DFT results

With r2SCAN, we obtain for Cu2Ta4N (space group Fd-3m, no. 227) an interband ε2 (3 eV) of 16 and an interband ε2 (5 eV) of 9.7.
Calculations on GaInPd2Ba (space group P4/nmm, no. 129) with r2SCAN yield an interband ε2 (3 eV) of 6.6 and an interband ε2 (5 eV) of 4.3.
Calculations on AmN (space group Fm-3m, no. 225) with r2SCAN yield an interband ε2 (3 eV) of 6.1 and an interband ε2 (5 eV) of 3.3.
Calculations on Co3Zr2Ge (space group R-3m, no. 166) with r2SCAN yield an interband ε2 (0.5 eV) of 70, an interband ε2 (0.75 eV) of 46, an interband ε2 (1 eV) of 39, an interband ε2 (1.25 eV) of 39, an interband ε2 (1.5 eV) of 35 and an interband ε2 (2 eV) of 22.
With r2SCAN, we obtain for V5TaS2 (space group Immm, no. 71) an interband ε2 (3 eV) of 22 and an interband ε2 (5 eV) of 10.
Calculations on ZnBa4Si3 (space group Pmm2, no. 25) with r2SCAN yield an interband ε2 (0.5 eV) of 25, an interband ε2 (0.75 eV) of 19, an interband ε2 (1 eV) of 15, an interband ε2 (1.25 eV) of 15, an interband ε2 (1.5 eV) of 13 and an interband ε2 (2 eV) of 12.
Calculations on Sc4C2BiP (space group P-6m2, no. 187) with r2SCAN yield an interband ε2 (3 eV) of 9.7 and an interband ε2 (5 eV) of 8.6.
Calculations on AlDy2 (space group Pnma, no. 62) with r2SCAN yield an interband ε2 (3 eV) of 14 and an interband ε2 (5 eV) of 5.1.
With r2SCAN, we obtain for Pd2CuGa (space group Fm-3m) an interband ε2 (3 eV) of 7.8 and an interband ε2 (5 eV) of 6.8.
Calculations on GaCrSc2C (space group P4/mmm, no. 123) with r2SCAN yield an interband ε2 (0.5 eV) of 14, an interband ε2 (0.75 eV) of 15, an interband ε2 (1 eV) of 21, an interband ε2 (1.25 eV) of 14, an interband ε2 (1.5 eV) of 12 and an interband ε2 (2 eV) of 16.
Calculations on PdSc3Se (space group Cmcm, no. 63) with r2SCAN yield an interband ε2 (3 eV) of 9.3 and an interband ε2 (5 eV) of 7.3.
With r2SCAN+rVV10, we obtain for Tm5Sb3 (space group Pnma, no. 62) an interband ε2 (3 eV) of 12 and an interband ε2 (5 eV) of 9.8.
With r2SCAN, we obtain for Co4Rh (space group I4/m) an interband ε2 (3 eV) of 18 and an interband ε2 (5 eV) of 5.3.
Calculations on Zn4IrRh3 (space group P4/mmm, no. 123) with r2SCAN yield an interband ε2 (0.5 eV) of 30, an interband ε2 (0.75 eV) of 17, an interband ε2 (1 eV) of 11, an interband ε2 (1.25 eV) of 7.8, an interband ε2 (1.5 eV) of 6.8 and an interband ε2 (2 eV) of 8.4.
Calculations on Sc7Mg2 (space group P-31m) with r2SCAN yield an interband ε2 (0.5 eV) of 62, an interband ε2 (0.75 eV) of 48, an interband ε2 (1 eV) of 47, an interband ε2 (1.25 eV) of 29, an interband ε2 (1.5 eV) of 21 and an interband ε2 (2 eV) of 14.
Calculations on Ga2TaTi3N2 (space group P3m1, no. 156) with r2SCAN yield an interband ε2 (3 eV) of 13 and an interband ε2 (5 eV) of 11.